Simulation summary

## SnMgLa$_{2}$O$_{6}$ (No. 148)
r²SCAN results
electron density of states mass: 1.6 m_e
effective density of conduction states at 300 K: 5.2e+19 per cm³
distance to the next conduction band: 0.00 eV
hole mass: 2.1 m_e
hole density of states mass: 8.1 m_e
effective density of valence states at 300 K: 5.8e+20 per cm³

## CdPbK$_{2}$Cl$_{6}$ (No. 99)
r²SCAN+rVV10 results
electron density of states mass: 0.86 m_e
effective density of conduction states at 300 K: 2e+19 per cm³
distance to the next conduction band: 1.91 eV
hole mass: 0.54 m_e
hole density of states mass: 0.57 m_e
effective density of valence states at 300 K: 1.1e+19 per cm³

## UBa$_{2}$Li$_{3}$S$_{6}$ (No. 12)
r²SCAN+rVV10 results
electron density of states mass: 18 m_e
effective density of conduction states at 300 K: 1.8e+21 per cm³
distance to the next conduction band of its spin: 0.00 eV
hole density of states mass: 23 m_e
effective density of valence states at 300 K: 2.8e+21 per cm³
distance to the next valence band of its spin: 0.49 eV

## C$_{12}$H$_{20}$N$_{2}$O$_{5}$ (No. 2)
r²SCAN+rVV10 results
electron density of states mass: 8.7 m_e
effective density of conduction states at 300 K: 6.5e+20 per cm³
distance to the next conduction band: 0.13 eV
hole mass: 19 m_e
hole density of states mass: 13 m_e
effective density of valence states at 300 K: 1.2e+21 per cm³

## EuInCl3 (Cmcm)
r²SCAN+rVV10 results
electron density of states mass: 0.30 m_e
effective density of conduction states at 300 K: 4.2e+18 per cm³
distance to the next conduction band of its spin: 0.80 eV
distance to the conduction bottom of the other spin: 0.17 eV
hole mass: 26 m_e
hole density of states mass: 22 m_e

## Cr$_{2}$PrNaO$_{8}$ (No. 119)
r²SCAN results
electron density of states mass: 1.2 m_e
effective density of conduction states at 300 K: 3.3e+19 per cm³
distance to the next conduction band: 0.41 eV
hole mass: 5.4 m_e
hole density of states mass: 6.7 m_e
effective density of valence states at 300 K: 4.3e+20 per cm³

## PuLiRbCl$_{6}$ (No. 163)
r²SCAN+rVV10 results
electron density of states mass: 21 m_e
effective density of conduction states at 300 K: 2.4e+21 per cm³
distance to the next conduction band of its spin: 0.00 eV
distance to the conduction bottom of the other spin: 1.03 eV
hole mass: 27 m_e
hole density of states mass: 7.3 m_e

## CaGaIO6 (P-31c)
r²SCAN results
electron density of states mass: 0.59 m_e
effective density of conduction states at 300 K: 1.1e+19 per cm³
distance to the next conduction band: 0.51 eV
hole mass: 7.5 m_e
hole density of states mass: 11 m_e
effective density of valence states at 300 K: 9.6e+20 per cm³